Crystal & Symmetry & Theory & Result \\
\hline
SrZrN2 & P4/nmm & HSE06 & cell volume 135.0 Å³; number of formula units Z 2; volume per atom 16.88 Å³ \\
ZnSnO$_3$ & #12 & PBE & cell volume 255.8 Å³; number of formula units Z 4; volume per atom 12.79 Å³ \\
Ni$_6$Cu$_2$SnPb$_{11}$ & #6 & r²SCAN+rVV10 & cell volume (Z = 1) 422.0 Å³ \\
Ba2Bi2O5 & P21/c & MACE-MPA-0+D3(BJ) (machine-learned potential) & cell volume 345.1 Å³; number of formula units Z 2; volume per atom 19.17 Å³ \\
Be$_3$P$_2$ & #122 & r2SCAN & cell volume (Z = 4) 264.0 Å³ \\
W$_2$Re$_2$C & #164 & r2SCAN & cell volume (5 atoms) 67.30 Å³ \\
SrWS$_4$ & #88 & PBE & cell volume 648.1 Å³; number of formula units Z 4 \\
CuSb$_2$ & #205 & r²SCAN+rVV10 & cell volume (12 atoms) 263.8 Å³; volume per atom 21.98 Å³ \\